Simulation summary

At the HSE06 level, the calcium–vacancy complex (Ca$_\text{Ga}$–Va$_\text{Ga}$) in monoclinic Ga$_{2}$O$_{3}$ (remark: Ca_Ga–v_Ga(-4) may not be converged; Ca_Ga–v_Ga can rearrange into a lower defect; v_Ga can rearrange into a lower defect) shows an E$_{b}$ for (Ca$_\text{Ga}$–Va$_\text{Ga}$)′′′′ formed from Ca$_\text{Ga}$′ + Va$_\text{Ga}$′′′ (energy cost of separating the pair) of -0.60 eV. According to r²SCAN, Zn$_{2}$Mg$_{5}$Sr in Immm has an interband ε$_{2}$ at 0.5 eV of 60, an interband ε$_{2}$ at 0.75 eV of 41, an interband ε$_{2}$ at 1 eV of 28, an interband ε$_{2}$ at 1.25 eV of 26, an interband ε$_{2}$ at 1.5 eV of 28 and an interband ε$_{2}$ at 2 eV of 15. At the r2SCAN shifted to the HSE06 gap level, CuSiO$_{3}$·H$_{2}$O in R-3 shows a refractive index n (λ → ∞) of 1.64, an ε$_{∞}$ of 2.69, a refractive index at 589 nm of 1.66, a long-wavelength birefringence of 0.057, a birefringence Δn at 589 nm of 0.064 and an Abbe number V$_{d}$ of 40. Experiment gives CuSiO3·H2O (R-3) a size of the birefringence of 0.053 (dioptase, at 589 nm). According to HSE06, AlZn$_{2}$Cu$_{3}$ in Cmmm has an atomic volume of 13.1 Å³ per atom. According to r2SCAN+rVV10, Au$_{3}$KS$_{2}$ in P-3m1 has an Au–S nearest-neighbor distance of 2.34 angstrom and a K–S nearest-neighbor distance of 3.55 angstrom. At the r²SCAN level, RuBi$_{2}$CaO$_{6}$ in C2 shows a theoretical E$_{g}$ of 0.81 eV. At the r2SCAN+rVV10 shifted to the HSE06 gap level, Y$_{10}$CsC$_{4}$I$_{18}$ in P-1 shows an absorption coefficient at 589 nm from direct transitions of 1.4 per μm. At the r²SCAN level, C15 Ir$_{2}$Np shows a magnetization of 0.77 T and a spin polarization ratio at the Fermi level of 47 %.